Computed values

| Compound | Symmetry | Case | Method | Result | observed |
|---|---|---|---|---|---|
| InAl2P2Sb | P3m1 | - | PET-OMAD-S (machine-learned potential) | formation energy -0.26 eV per atom | - |
| TbPd3Ge4 | R-3m | - | the learned potential PET-OMat, at its own relaxed structure and not DFT's | volume, as a learned potential alone relaxes it 18.64 Å³ per atom; formation energy, as a learned potential alone relaxes it -0.427 eV per atom; energy above rivals, as a learned potential alone relaxes it 188 meV per atom | - |
| TaNbC2 | P4/mmm | - | DFT (PBEsol) | volume 11.0 Å³ per atom | - |
| SrAgHg | Imm2 | - | PET-OMAD | rise of pressure for each kelvin at fixed volume and 300 K by a learned potential 2.33 MPa/K | - |
| K2CoSe2 | Ibam | - | r2SCAN+rVV10 | Young's modulus 30 GPa | - |
| BaMgHgAs2 | P3m1 | - | r2SCAN+rVV10 | net magnetic moment 0.00 μB per atom | - |
| IrSi3As3 | Cm | - | r2SCAN meta-GGA | density 6.41 g/cm³; energy above competing phases -21 meV/atom; cohesive energy 4.60 eV/atom | - |
| In3Ga5Se8 | Cm | sheet, 2 layers | PET-OMAD-S+D3(BJ) (machine-learned potential) | cleavage energy 0.48 J/m² | - |
| WSSe | R3m | free-standing 2D crystal, 2L | PBE+D3(BJ) | cleavage energy 0.63 J/m² | - |
| Cs2TlIrBr6 | Fm-3m | element: Cs | r2SCAN, harmonic | lowest optical phonon at Γ (negative if imaginary) by r2SCAN 16 cm⁻¹; highest phonon at Γ without the LO shift by r2SCAN 205 cm⁻¹; lowest phonon among the waves that double the cell (negative if imaginary) by r2SCAN 18 cm⁻¹; most imaginary phonon (negative, or 0 if there is none) by r2SCAN 0 cm⁻¹; top of the phonon spectrum by r2SCAN 218 cm⁻¹; mean phonon frequency by r2SCAN 86 cm⁻¹ | - |
| Co4InAs3 | Imm2 | - | r2SCAN meta-GGA | largest atomic moment 0.66 μB; magnetisation 0.00 T; size of the spin polarisation at Fermi level 0.0 % | - |
| Ba3AlSb3 | Cmce | - | r2SCAN meta-GGA | formation energy -1.14 eV per atom | - |
| Li2Pt2H3 | Pmmm | - | DFT (PBEsol) | volume 9.0 Å³ per atom | - |
| MgBe4TeSe4 | P21 | compare: mixture | LDA against the same mixture | energy in LDA above the mixture of its competing phases 44 meV per atom | - |
| Ag3CuS2 | Pmmn | - | r2SCAN, averaged at 300 K | mean hole mass 0.569 mₑ | - |
| Sr2NiSeO6 | Fm-3m | - | r2SCAN meta-GGA | calculated band gap 1.17 eV | - |
| CaAu2 | Imma | - | r2SCAN meta-GGA | formation energy -0.76 eV per atom | - |
| Zn-doped GaAs (10^15.8 cm⁻³) grown at 875 °C with an anion share of 0.5 | - | - | VASP (PBEsol with hybrid band edges) | log10 of the holes per cm³ 15.86; log10 of the compensating charge per cm³ 14.51; supersaturation -1.69 eV | - |
| Zr3WRu2Si3(0 1 0) slab | Amm2 | 17.7 Å thick film | DFT (PBE) | work function 4.01 eV | - |
| defect chalcopyrite CdGa2Te4 | - | - | HSEsol | net magnetic moment 0.00 μB per atom | - |
| LuSBr | Pmmn | - | r2SCAN with independent particles and HSE06's gap, at long wavelengths | long-wave birefringence by independent particles 0.110; long-wave refractive index by independent particles 2.08 | - |
| NaHg | Pmma | wavelength: 800, thickness: 10 | DFT (PBEsol) | contrast of the reflectance between polarisations at 800 nm 38 points | - |
| Nb2S2IBr | Imm2 | - | HSE06 hybrid DFT | calculated least direct gap 0.92 eV | - |
| ScCuSn | P63mc | - | HSE06 hybrid DFT | volume 19.2 Å³ per atom | - |
| Cs2MgF4 | I4/mmm | - | HSE06 hybrid DFT | calculated least direct gap 8.38 eV; density 4.59 g/cm³; energy above competing phases 12 meV/atom | - |
| Ca2ScSbO6 | Fm-3m | - | r2SCAN+rVV10 | formation energy -2.90 eV per atom | - |
| RbYbI3 | Pnma | - | HSE06 hybrid DFT | calculated band gap 3.13 eV | - |
| CsSnCl3 | R3m | - | r2SCAN meta-GGA | density 3.34 g/cm³; energy above competing phases 23 meV/atom; cohesive energy 3.21 eV/atom | CsSnCl3 (monoclinic, P21/c): density = 3.46 g/cm³ (single crystal, X-ray density) |
| BiSb3Se3Te3 | Cm | sheet, 1 layer | PBE+D3(BJ) | cleavage energy 0.43 J/m² | - |
| HfRe2 | P63/mmc | - | DFT (PBEsol) | volume 16.9 Å³ per atom | - |
| Co3MnSe8 | R-3 | - | r2SCAN meta-GGA | formation energy -0.37 eV per atom | - |
| InGaSe2 | R3m | free-standing 2D crystal, 3L | PET-MAD-S 1.6+D3(BJ) (machine-learned potential) | cleavage energy 0.32 J/m² | - |